Computed values

With hybrid DFT (HSE06), we obtain for Cd2HgS3 in Imm2 a computed energy gap of 1.51 eV.

Calculations on hexagonal hafnium (0001) on a tetragonal lead chlorofluoride (001) substrate with r2SCAN+rVV10 yield a shortest interatomic distance across the interface of 2.59 Å and an interface dipole potential step ΔV of -0.47 eV.

With DFT (r2SCAN), we obtain for triclinic Y2WO3(SeO3)3 in P-1 an effective mass of holes at 26° to the ac-plane normal of 3.9 m₀, a hole effective mass along a direction 18° from [10−1] of 6.7 m₀ and a hole effective mass along a direction 16° from [111] of 8.0 m₀.

Calculations on triclinic FeOF3 in P-1 with r2SCAN+U+rVV10 yield a number of electrons in occupied 3d states per Fe atom of 5.5, a barycentre of the filled part of the Fe 3d band referenced to the valence band edge Ev of -7.27 eV, a number of electrons in occupied 2p states per O atom of 3.7, a barycentre of the filled part of the O 2p band referenced to the valence band edge Ev of -4.47 eV, a number of electrons in occupied 2p states per F atom of 5.7 and a barycentre of the filled part of the F 2p band referenced to the valence band edge Ev of -4.40 eV.